Simulation summary

With r2SCAN, we obtain for MgZr2Co2 in P4/mbm an average spin splitting in the highest 1 eV of occupied states of 0.054 eV, an avg. spin splitting (CBM to CBM + 1 eV) of 0.054 eV, a highest degree of spin polarisation of an electric current of 17 % and an energy change from the most favourable altermagnetic order to the most favourable competing order of 18 meV per magnetic atom.